According to r2SCAN meta-GGA, Co2Ni3Cu (P4/mmm) has a colour CIELAB (L*) of 85, a colour CIELAB (a*) of 1, a colour CIELAB (b*) of 3 and a colour CIELAB (C*) of 3.
According to r2SCAN meta-GGA, Fe13 Si3 (Pm-3m) has a colour CIELAB (L*) of 80 and a colour CIELAB (a*) of 0.00.
At the HSE06 hybrid DFT level, In on Zn's site in ZnInGeAs3 (Cm) (remark: further charges may be stable) shows a transition level above valence band (+1/0) of 0.30 eV and a transition level below conduction band (+1/0) of 0.00 eV.
According to r2SCAN meta-GGA, C9 Cs1 Nb12 O6 Ta6 (P-31m) has a bulk modulus of 120 GPa.
According to r2SCAN meta-GGA, Ge7 Ir3 (Im-3m) has a shear modulus of 101 GPa, a Young's modulus of 251 GPa, a Poisson ratio of 0.24, a density of 10.9 g/cm³, a hydrostatic bulk modulus of 163 GPa and a universal anisotropy index of 0.01.
According to r2SCAN meta-GGA, Al1 Co1 La3 (C2/m) has an interband ε2 (0.5 eV) of 77, an interband ε2 (0.75 eV) of 52, an interband ε2 (1 eV) of 36, an interband ε2 (1.25 eV) of 33, an interband ε2 (1.5 eV) of 29 and an interband ε2 (2 eV) of 23.
According to optB88-vdW, TiAl3-type Pd<sub>3</sub>In (I4/mmm) has a lowest optical phonon at the zone centre (negative if imaginary) of 125.4 cm⁻¹.
At the r2SCAN+U level, Cr1 O5 Ti1 Y1 (Pbam) shows a bulk over shear modulus of 2.13, a longitudinal sound speed of 7.63 km/s, a transverse sound speed of 4.10 km/s, a mean sound speed of 4.57 km/s, a Debye temperature of 606 K and a minimum lattice thermal conductivity of 1.7 W/(m K).
At the r2SCAN meta-GGA level, Am1 Fr3 O6 Sb2 (P-3m1) shows an energy above hull of 0.0 meV/atom, a density of 7.21 g/cm³ and a formation energy with spin-orbit coupling of -1.948 eV/atom.
At the r2SCAN meta-GGA level, Mg4IrRhSn2 (P-6m2) shows a density of states within about 0.4 eV of the Fermi level of 0.380 states/eV per atom.
According to r2SCAN meta-GGA, NbO2 (P21/c) has a hole mass (at 23° from a) of 1.9 m_e, a hole mass (at 23° from the normal to the ab plane) of 7.2 m_e and a hole mass (along b) of 10 m_e.
At the r2SCAN+U+rVV10 level, Br1 Cl2 Cr1 (C2/m) shows a field gradient Vzz (Cr) of -0.33 ×10²¹ V/m², a field gradient's asymmetry (Cr) of 0.66, a quadrupole coupling size (Cr) of 1.18 MHz, a highest NQR line (Cr) of 0.632 MHz, a field gradient Vzz (Br) of -29.6 ×10²¹ V/m² and a field gradient's asymmetry (Br) of 0.24.
According to HSE06 + spin-orbit coupling, negative charge carriers (e⁻) in Nb1 O8 Rb3 (I-42m) has a Seebeck coefficient at 300 K (doping 1e+18 per cm³) of -597 μV/K, a Seebeck coefficient at 300 K (doping 1e+19 per cm³) of -399 μV/K, a Seebeck coefficient at 300 K (doping 1e+20 per cm³) of -210 μV/K and a Seebeck coefficient at 300 K (doping 1e+21 per cm³) of -64 μV/K.
According to r2SCAN+rVV10, the (0001) surface of Bi4PtTe3 (R3m) has a surface energy of 0.27 J/m².
At the an optimally tuned hybrid (PBE-based) level, Zn2GaO2N (Cmc21) shows a tuned share of exact exchange at short range of 23.8 % and a spread of the Wannier function that it's tuned on of 1.54 Å².
According to r2SCAN+rVV10, Ge5P6Se5 (Pm) has a formation energy of -0.11 eV per atom.